r²SCAN run on tantalum niobium germanide Ta4NbGe3 (I4/mcm), (101) surface finished: surface energy = 2.29 J m-2
WC run on Ba2NiO4 (I4/mmm), (001) surface, 6.4 Å film (remark: doubtful: it includes the strain energy of another functional's geometry) finished: surface energy = 0.38 J m-2
r²SCAN run on lanthanum indium germanide La2InGe2 (P4/mbm), (110) surface finished: surface energy = 0.87 J m-2
r²SCAN run on (110)-oriented KU2P3O14 surface (Pbcn) finished: surface energy = 0.71 J m-2
r²SCAN+rVV10 run on Mg4TeSe3 (P-43m), (110) surface finished: surface energy = 0.56 J m-2
r²SCAN run on (110)-oriented intermetallic MoFeSn surface (F-43m), non-spin-polarized finished: surface energy = 2.24 J m-2
r²SCAN run on Zr2Si (I4/mcm), (332) surface finished: surface energy = 2.14 J m-2
PET-OMat-S (machine-learned potential) run on (11-20)-oriented Zn4SSe3 surface (P3m1), film 3.9 angstroms in thickness finished: surface energy = 0.22 J m-2
r²SCAN+rVV10 run on (001)-oriented GaSbTe surface (Pnma) finished: surface energy = 0.16 J m-2
r²SCAN+rVV10 run on (001)-oriented chalcopyrite CdSnAs2 surface, top layer a half-occupied layer of As, then CdSn finished: surface energy = 0.74 J m-2
r²SCAN+rVV10 run on cadmium aluminum oxide CdAl12O19 (P63/mmc), (10-11) surface (remark: perhaps lowered by a distortion) finished: surface energy = 2.54 J m-2
r²SCAN run on BaSr3In6Ga2Ge15 (R3), (11-23) surface (remark: perhaps lowered by a distortion) finished: surface energy = 0.69 J m-2
r²SCAN run on (0001)-oriented 6H-Ba3InRu2O9 surface, top layer a half-occupied layer of In, then 3 O finished: surface energy = 0.97 J m-2
r²SCAN+rVV10 run on bismuth magnesium selenide BiMgSe2 (R-3m), (11-26) surface (remark: perhaps lowered by a distortion) finished: surface energy = 0.13 J m-2
r²SCAN+rVV10 run on (101)-oriented intermetallic TiW7 surface (P4/mmm) finished: surface energy = 4.11 J m-2
GGA-PBEsol run on (001)-oriented intermetallic TiWCu surface (P4/nmm) finished: surface energy = 2.24 J m-2